compound  space group  theory  formation energy per atom [eV atom⁻¹]
HfMnSc2Se6  Fdd2  r²SCAN+rVV10  -1.59